First-principles data

crystal & symmetry & functional & result \\
\hline
PbFCl-type NdSeF & - & PBEsol & cell volume V 112.1 Å³; number of atoms in the cell 6 \\
CaNi5Se6 & C2/m & r2SCAN & cell volume V 413.0 Å³; number of formula units Z 2 \\
Ba4 H6 Lu3 Na1 O6 & Im-3m, #229 & r2SCAN & cell volume V (Z = 2) 629.2 Å³; volume per atom 15.73 Å³ \\
Ba2 O4 Y1 & I4/mmm, #139 & r2SCAN & cell volume V 257.5 Å³; number of formula units Z 2; volume per atom 18.39 Å³ \\
Ca1 Cl1 F6 P1 & P-1, #2 & r2SCAN & cell volume V 267.5 Å³; number of formula units Z 2; volume per atom 14.86 Å³ \\
Yb2H3Br & P-3m1 & r2SCAN & cell volume V (Z = 1) 83.49 Å³ \\
NaPbF3 & R3c & r2SCAN+rVV10 & cell volume V (hexagonal axes, 30 atoms) 459.0 Å³ \\
HfSc2Ru3 & P4/mmm & MACE-MPA-0 (machine-learned potential) & cell volume V 100.7 Å³; number of formula units Z 1 \\
B2 Ir2 Ni1 Y1 & Cmmm, #65 & r2SCAN & cell volume V (Z = 2) 150.8 Å³ \\
Al4 As1 N2 P1 & I-42m, #121 & WC & cell volume V (16 atoms) 246.6 Å³ \\
Al2Sn3N4 & Pm & r2SCAN+rVV10 & cell volume V 136.5 Å³; number of formula units Z 1 \\
Gd2Re2Be15 & R-3m & r2SCAN & cell volume V (hexagonal axes) 647.5 Å³; number of formula units Z 3; volume per atom 11.36 Å³ \\